{"formula": "Ba3Au2In4", "sg": "C2/m", "case": "(100) surface, ending in Au over In and, on the other side, ending in Ba over 2 In", "xc": "r2SCAN", "avg. surface energy γ_s [J m-2]": 0.62, "mean direction-averaged surface stress (tensile positive) [N/m]": -0.1}